* titanium platinum aluminum antimonide Ti2Pt2AlSb (space group I-42d): HSE06 computed lowest direct bandgap 1.471 eV